{"compound": "Ga4PAs3", "space_group": "Amm2", "method": "r2SCAN meta-GGA", "volume of the conventional unit cell [Å³]": 353.3, "number of formula units Z": 2}
{"compound": "Nb2O5", "space_group": "I4/mmm", "method": "r2SCAN meta-GGA", "unit cell volume (Z = 2) [Å³]": 263.7}
{"compound": "ScNbInC", "space_group": "P-3m1", "method": "r2SCAN+SOC", "volume of the unit cell [Å³]": 136.2, "number of formula units Z": 2, "volume per atom [Å³]": 17.03}
{"compound": "Ti2Cu2C", "space_group": "R-3m", "method": "MACE-MPA-0 (machine-learned potential)", "unit cell volume (hexagonal axes) [Å³]": 198.1, "number of formula units Z": 3}
{"compound": "Rb3Nb2O6", "space_group": "I4/mmm", "method": "r2SCAN meta-GGA", "volume of the unit cell [Å³]": 376.0, "number of atoms in the cell": 22}
{"compound": "Zr2Co", "space_group": "Cmcm", "method": "r2SCAN meta-GGA", "cell volume V (Z = 4) [Å³]": 226.3}
{"compound": "AgBiTe2", "space_group": "P4/mmm", "method": "DFT (PBEsol)", "volume of the unit cell (4 atoms) [Å³]": 113.9, "volume per atom [Å³]": 28.48}
{"compound": "Sn4S6TeSe", "space_group": "R3m", "method": "PET-OMAD-S (machine-learned potential)", "cell volume (hexagonal axes) [Å³]": 878.3, "number of formula units Z": 3}